Computed values

[r2SCAN meta-GGA] Ti2Rh2AsP [P-4m2]: unit-cell volume (6 atoms) = 97.07 Å³